Calculations on MnTlO<sub>2</sub> (P-1, no. 2) with r²SCAN yield a volume of the unit cell of 429.6 Å³ and a number of formula units Z of 6.
Calculations on Co<sub>4</sub>GeTi (P-6m2, no. 187) with MACE-MPA-0 (machine-learned potential) yield a unit cell volume (Z = 1) of 71.53 Å³.
Calculations on Cs<sub>2</sub>SiSe<sub>4</sub> (C2/m, no. 12) with PET-MAD-S 1.6 (machine-learned potential) yield a volume of the conventional unit cell of 1019 Å³, a number of atoms in the cell of 28 and a volume per atom of 36.39 Å³.
Calculations on GaAlNi<sub>4</sub>Ti<sub>2</sub> (P4/mmm, no. 123) with AM05 (remark: doubtful: it relaxed to a cell whose proportions differ from the given one's by over 8%) yield a volume of the unit cell of 99.00 Å³ and a number of formula units Z of 1.
With MACE-MPA-0 (machine-learned potential), we obtain for Ir<sub>2</sub>Sb (Fm-3m, no. 225) a unit cell volume of 220.0 Å³, a number of atoms in the cell of 12 and a volume per atom of 18.34 Å³.
With r2SCAN+rVV10, we obtain for SrLa2PbO6 (R-3) a conventional cell volume (hexagonal axes, 30 atoms) of 491.6 Å³ and a volume per atom of 16.39 Å³.
Calculations on PbPtTe (P213) with r2SCAN+rVV10 yield a cell volume (Z = 4) of 292.1 Å³ and a volume per atom of 24.34 Å³.
With GGA-PBEsol, we obtain for orthorhombic SnTi<sub>3</sub> a conventional cell volume of 277.4 Å³, a number of atoms in the cell of 16 and a volume per atom of 17.34 Å³.
Calculations on HgMo<sub>3</sub> (Pm-3n, no. 223) with DFT-LDA yield a unit cell volume of 126.0 Å³ and a number of atoms in the cell of 8.
With rVV10, we obtain for the calcium manganese chloride CaMnCl6 (C2, No. 5) a unit cell volume of 409.8 Å³, a number of formula units Z of 2 and a volume per atom of 25.61 Å³.
Calculations on Ga<sub>2</sub>CaSb (P4/mmm, no. 123) with r2SCAN+SOC yield a volume of the unit cell (4 atoms) of 91.86 Å³.
With MACE-MPA-0 (machine-learned potential), we obtain for PtNa<sub>2</sub>Se<sub>2</sub> (Cmc2<sub>1</sub>, no. 36) a unit cell volume (20 atoms) of 459.6 Å³ and a volume per atom of 22.98 Å³.
With r²SCAN, we obtain for Cd<sub>3</sub>Pt<sub>2</sub>Cs (P6/mmm, no. 191) a conventional cell volume (Z = 1) of 152.6 Å³.
Calculations on Fe<sub>7</sub>MnB<sub>8</sub> (Cm, no. 8) with GGA-PBEsol yield a unit-cell volume of 249.0 Å³ and a number of atoms in the cell of 32.
Calculations on ReOF<sub>4</sub> (C2/c, no. 15) with r2SCAN+rVV10 yield a unit cell volume of 1309 Å³, a number of atoms in the cell of 96 and a volume per atom of 13.64 Å³.
Calculations on TiHfSr<sub>2</sub>Se<sub>6</sub> (P4mm, no. 99) with r²SCAN yield a conventional cell volume of 269.2 Å³ and a number of atoms in the cell of 10.
Calculations on ScPSe<sub>3</sub>S (P-1, no. 2) with r2SCAN+rVV10 yield a unit cell volume (Z = 2) of 294.6 Å³.
Calculations on MoInO<sub>3</sub> (P-1, no. 2) with r2SCAN+U yield a unit cell volume (20 atoms) of 268.8 Å³ and a volume per atom of 13.44 Å³.
With HSE, we obtain for Ir<sub>2</sub>FeMo (P4/mmm, no. 123) a volume of the conventional unit cell of 53.18 Å³ and a number of atoms in the cell of 4.
Calculations on ScMg<sub>2</sub>O<sub>4</sub> (I4/mmm, no. 139) with MACE-MPA-0 (machine-learned potential) yield a unit cell volume of 175.7 Å³ and a number of formula units Z of 2.
With r²SCAN, we obtain for ScYTe<sub>4</sub> (C2/c, no. 15) a unit-cell volume of 713.7 Å³ and a number of formula units Z of 4.
With GGA-PBEsol, we obtain for BaAgAlGa2 (C2) a unit-cell volume of 222.3 Å³, a number of formula units Z of 2 and a volume per atom of 22.23 Å³.
With PET-MAD-S 1.6 (machine-learned potential), we obtain for PbCuKN<sub>2</sub> (P-4m2, no. 115) a volume of the conventional unit cell (Z = 1) of 96.64 Å³.
With HISS, we obtain for Zn<sub>3</sub>Ir<sub>2</sub> (R-3m, no. 166) a unit cell volume (hexagonal axes) of 206.7 Å³, a number of formula units Z of 3 and a volume per atom of 13.78 Å³.